{"compound": "GaAgCl₅", "space_group": "C2/c", "method": "r2SCAN+rVV10 shifted to the HSE06 gap", "refractive index at long wavelengths": 2.22, "electronic permittivity": 4.93, "refractive index at 589 nm": 2.00, "birefringence at long wavelengths": 0.832, "birefringence at 589 nm": 0.701, "onset of direct absorption at 1 per μm [eV]": 1.50}
{"compound": "VTl₃NaCl₆", "space_group": "R3̄m", "method": "r2SCAN+U+rVV10 shifted to the HSE06 gap", "refractive index at long wavelengths": 1.89, "electronic permittivity": 3.57, "refractive index at 589 nm": 1.94, "birefringence at long wavelengths": 0.059, "birefringence at 589 nm": 0.073, "onset of direct absorption at 1 per μm [eV]": 3.24}
{"compound": "Rb2CdNp3S8", "space_group": "Cm", "method": "r2SCAN+rVV10 shifted to the HSE06 gap", "refractive index at long wavelengths": 2.17, "electronic permittivity": 4.71, "refractive index at 589 nm": 2.33, "birefringence at long wavelengths": 0.257, "birefringence at 589 nm": 0.380, "onset of direct absorption at 1 per μm [eV]": 2.41}
{"compound": "Ac₂LiNaTe₄", "space_group": "P2/m", "method": "r2SCAN+rVV10 shifted to the HSE06 gap", "refractive index at long wavelengths": 2.54, "electronic permittivity": 6.47, "refractive index at 589 nm": 2.82, "birefringence at long wavelengths": 0.074, "birefringence at 589 nm": 0.094, "onset of direct absorption at 1 per μm [eV]": 2.73}
{"compound": "CaBiInBr6", "space_group": "P-31c", "method": "r2SCAN+rVV10 shifted to the HSE06 gap", "refractive index at long wavelengths": 2.11, "electronic permittivity": 4.45, "refractive index at 589 nm": 2.25, "birefringence at long wavelengths": 0.003, "birefringence at 589 nm": 0.004, "Abbe number": 9.4}
{"compound": "C₆H₈N₂O₄", "space_group": "P2₁/c", "method": "r2SCAN+rVV10 shifted to the HSE06 gap", "refractive index at long wavelengths": 1.91, "electronic permittivity": 3.67, "refractive index at 589 nm": 2.16, "birefringence at long wavelengths": 0.497, "birefringence at 589 nm": 0.901, "Abbe number": 3.0}
{"compound": "Pb₃Tl₂Br₈", "space_group": "C2/m", "method": "r2SCAN+rVV10 shifted to the HSE06 gap", "refractive index at long wavelengths": 2.10, "electronic permittivity": 4.41, "refractive index at 589 nm": 2.20, "birefringence at long wavelengths": 0.042, "birefringence at 589 nm": 0.057, "Abbe number": 14}
{"compound": "FrZnF3", "space_group": "Pm-3m", "method": "r2SCAN shifted to the HSE06 gap with spin–orbit coupling", "refractive index at long wavelengths": 1.66, "electronic permittivity": 2.76, "refractive index at 589 nm": 1.68, "Abbe number": 63, "onset of direct absorption at 1 per μm [eV]": 5.06, "calculated onset above band gap [eV]": 0.20}
{"compound": "Bi₄Al₂Ba₃", "space_group": "C2/c", "method": "r2SCAN shifted to the HSE06 gap with spin–orbit coupling", "refractive index at long wavelengths": 3.86, "electronic permittivity": 14.9, "refractive index at 589 nm": 3.76, "birefringence at long wavelengths": 0.319, "birefringence at 589 nm": 0.246, "onset of direct absorption at 1 per μm [eV]": 0.40}
{"compound": "C4H4CuIN2S", "space_group": "P-1", "method": "r2SCAN+rVV10 shifted to the HSE06 gap", "refractive index at long wavelengths": 2.10, "electronic permittivity": 4.43, "refractive index at 589 nm": 2.36, "birefringence at long wavelengths": 0.347, "birefringence at 589 nm": 0.399, "onset of direct absorption at 1 per μm [eV]": 2.13}
{"compound": "TlPbErCl6", "space_group": "P-31c", "method": "r2SCAN+rVV10 shifted to the HSE06 gap", "refractive index at long wavelengths": 1.86, "electronic permittivity": 3.48, "refractive index at 589 nm": 1.91, "birefringence at long wavelengths": 0.051, "birefringence at 589 nm": 0.056, "Abbe number": 25}
{"compound": "MnTe", "space_group": "P2₁/m", "measured": "MnTe (P63/mmc): refractive index 3.26 (at 589 nm); MnTe (hexagonal, P63/mmc): electronic permittivity 11.5 (single crystal, 300 K, unpolarised light, Kramers-Kronig of IR reflectance)", "method": "r2SCAN+rVV10 shifted to the HSE06 gap", "refractive index at long wavelengths": 2.89, "electronic permittivity": 8.36, "refractive index at 589 nm": 3.47, "birefringence at long wavelengths": 0.232, "birefringence at 589 nm": 0.501, "onset of direct absorption at 1 per μm [eV]": 1.88}
{"compound": "Sn4GeTe4Se", "space_group": "R3m", "method": "r2SCAN shifted to the HSE06 gap with spin–orbit coupling", "refractive index at long wavelengths": 6.51, "electronic permittivity": 42.4, "refractive index at 589 nm": 5.18, "birefringence at long wavelengths": 0.433, "birefringence at 589 nm": 0.598, "onset of direct absorption at 1 per μm [eV]": 0.30}
{"compound": "CuRb₂GeCl₅", "space_group": "Cmc2₁", "method": "r2SCAN+rVV10 shifted to the HSE06 gap", "refractive index at long wavelengths": 1.83, "electronic permittivity": 3.35, "refractive index at 589 nm": 1.87, "birefringence at long wavelengths": 0.086, "birefringence at 589 nm": 0.098, "Abbe number": 26}
{"compound": "elpasolite UNaCs₂Cl₆", "method": "r2SCAN+U shifted to the HSE06 gap", "refractive index at long wavelengths": 1.69, "electronic permittivity": 2.85, "refractive index at 589 nm": 1.73, "Abbe number": 18, "onset of direct absorption at 1 per μm [eV]": 3.08, "calculated onset above band gap [eV]": 0.03}
{"compound": "Fe₃(SO₄)₂(OH)₅·2H₂O", "space_group": "P1", "measured": "Fe6S4O21(H2O)9 (borgstroemite, R-3m): refractive index 1.816 (at 589 nm, single tabulated value)", "method": "r2SCAN+U+rVV10 shifted to the HSE06 gap", "refractive index at long wavelengths": 1.77, "electronic permittivity": 3.12, "refractive index at 589 nm": 1.81, "birefringence at long wavelengths": 0.057, "birefringence at 589 nm": 0.071, "Abbe number": 23}